Computed values

* Fe₂CoNi [P-6m2, No. 187]: r2SCAN meta-GGA net magnetic moment 1.95 μB per atom
* Y2Co6Al3B [P-6m2]: HSE06 hybrid DFT (remark: doubtful) net magnetic moment 0.71 μB per atom
* Cs₃HfF₈ [I-42m, No. 121]: r2SCAN meta-GGA net magnetic moment 0.08 μB per atom
* Pb2(VO)3(SeO3)5 [Pnma]: DFT (PBEsol) (remark: in its own antiferromagnetic order) net magnetic moment 0.00 μB per atom
* TiRhGa [P-62m, No. 189]: r2SCAN meta-GGA net magnetic moment 0.00 μB per atom
* FeIr2Pd [R-3m], (11-20) surface, 5.4 Å film: r2SCAN meta-GGA net magnetic moment 0.80 μB per atom
* Ce₂PdIn₈ [P4/mmm, No. 123], -1.5% uniaxial strain parallel to [100]: DFT (PBEsol) net magnetic moment 0.11 μB per atom
* Ba₃NpTi₂O₉ [P-3m1, No. 164]: r2SCAN meta-GGA net magnetic moment 0.00 μB per atom